Formula & Symmetry & System & Theory & Remark & Result \\
\hline
CaLaZn & I4mm, tetragonal & [100] axis strained uniaxially by +1.6% & HSE06 hybrid DFT & - & density of states within about 0.2 eV of the Fermi energy 0.752 states/eV per atom; Fermi-surface average of v_F 3.492 10⁵ m/s \\
Rb3VO(CO3)(O2)2 & Cm & (010) surface, ending in Rb over O, from the bulk band edges & HSE06 hybrid DFT & - & surface electron affinity 0.92 eV \\
Sc4Ir3Pd & P4/mmm, tetragonal & - & r2SCAN meta-GGA & - & real dielectric function ε_1(633 nm) -8.0; imaginary part of the relative permittivity at 633 nm 13 \\
strontium aluminosilicate & P-3c1, trigonal & conduction electrons & HSE06+SOC & - & 300 K Seebeck coefficient when doped to 1e+18 carriers per cubic centimeter -397 μV K⁻¹; 300 K Seebeck coefficient when doped to 1e+19 carriers per cubic centimeter -207 μV K⁻¹; 300 K Seebeck coefficient when doped to 1e+20 carriers per cubic centimeter -69 μV K⁻¹ \\
MnCr2Se6 & C2/m, monoclinic & - & r2SCAN+rVV10 & - & net magnetic moment μ 0.84 μ_B/atom \\
Ba3ScB9O18 & P63/m, hexagonal & - & r2SCAN meta-GGA & - & mean Bader charge on barium atoms 1.70 e; mean Bader charge on scandium atoms 2.20 e; mean Bader charge on boron atoms 2.41 e; mean Bader charge on oxygen atoms -1.61 e \\
SrNb2O4 & Pbcm, orthorhombic & conduction electrons & r2SCAN+SOC & - & (PF/τ)_max (300 K) 18 ×10¹⁰ W/(m K² s); (PF/τ)_max (600 K) 34 ×10¹⁰ W/(m K² s); (PF/τ)_max (900 K) 45 ×10¹⁰ W/(m K² s) \\
CrMn2 & P-3m1 & - & r2SCAN meta-GGA & - & 400–700 nm absorption cross section per volume of a sphere in water in the small-particle limit 15 μm²/μm³; 700–1350 nm absorption cross section per volume of a sphere in water in the small-particle limit 11 μm²/μm³ \\
Ta8ZrNb & P-1, triclinic & - & MACE-MPA-0 (machine-learned potential) & - & ΔH_f 0.05 eV per atom \\
TaGeSi & P3212, trigonal & - & r2SCAN meta-GGA & - & interband part of Im ε(ω) at a photon energy of 3 eV 24; interband part of Im ε(ω) at a photon energy of 5 eV 19 \\
MgPdF6 & R-3, rhombohedral & conduction electrons & r2SCAN+SOC & The electrons are so heavy that they may hop rather than move in bands, which the calculation assumes & 900 K Seebeck coefficient when doped to 1e+18 carriers per cubic centimeter -879 μV K⁻¹; 900 K Seebeck coefficient when doped to 1e+19 carriers per cubic centimeter -680 μV K⁻¹; 900 K Seebeck coefficient when doped to 1e+20 carriers per cubic centimeter -482 μV K⁻¹; 900 K Seebeck coefficient when doped to 1e+21 carriers per cubic centimeter -282 μV K⁻¹ \\
C14H24O2 & P21, monoclinic & - & r2SCAN+rVV10 & - & electron DOS mass m_de 16 m₀; effective density of states at the conduction band edge at 300 K 1.6e+21 cm^-3; energy distance from the lowest conduction band to the next 0.00 eV; hole effective mass m_h* 13 m₀; density of states effective mass of holes 12 m₀; effective valence band density of states (300 K) 1.1e+21 cm^-3 \\
CoPS & Pmn21 & +2% uniaxial strain along [100] & DFT (PBEsol) & - & frequency of the lowest Γ-point optical mode (negative values denote imaginary frequencies) 195.9 cm⁻¹ \\
HfTa2N & P4/nmm, tetragonal & - & HSE06 hybrid DFT & - & ΔH_f -0.87 eV per atom \\
Na2Ir2O7 & I41md, tetragonal & - & r2SCAN meta-GGA & - & density ρ 6.91 g/cm³; decomposition energy ΔE_d (compound minus competing phases) 132 meV/atom; cohesive energy 4.25 eV per atom; density of states at the Fermi level 0.50 per eV per atom \\
Cs4HgCdSn2(021) surface & Pmma, orthorhombic & - & r2SCAN+rVV10 & - & surface energy 0.32 J m-2 \\
Cs2Cu2ZrTe4 & C2, monoclinic & - & PET-OMAD-S (machine-learned potential) & - & ΔH_f -0.63 eV per atom \\
NiFeS4 & P21/c, monoclinic & - & r2SCAN meta-GGA & - & C46 -0.5 GPa \\
Li3CaReN3 & R-3 & - & r2SCAN meta-GGA & - & VB1–VB2 splitting 0.20 eV \\
InHf3S6 & R-3m & (0001) surface & r2SCAN meta-GGA & on the second side of (0001), next to Hf and S & dissociative adsorption barrier of gas-phase H2 (r2SCAN) 2.38 eV; r2SCAN energy of H2 fragments coadsorbed on neighboring sites 2.18 eV; r2SCAN saddle-point energy for H2 dissociation 2.38 eV \\
Sr4TiN4 & P-1 & (10-1) surface & r2SCAN+rVV10 & - & surface energy 0.94 J m-2 \\
Ag2GaAlSe4 & I-4, tetragonal & - & r2SCAN+SOC & - & Seebeck coefficient α at 900 K without doping -576 μV K⁻¹ \\
MgGeN2 & Cm & interstitial N & HSE06 hybrid DFT & - & (+1/+2) double donor level above the valence band 0.08 eV; (+1/+2) double donor level below the conduction band 2.68 eV; (0/+1) donor level above the valence band 0.93 eV; (0/+1) donor level below the conduction band 1.83 eV; (-1/0) acceptor level above the valence band 1.91 eV; (-1/0) acceptor level below the conduction band 0.85 eV \\
Fe3Rh3Si2 & Pmmm, orthorhombic & - & r2SCAN meta-GGA & - & mean formation energy of a set of vacancies 0.64 eV \\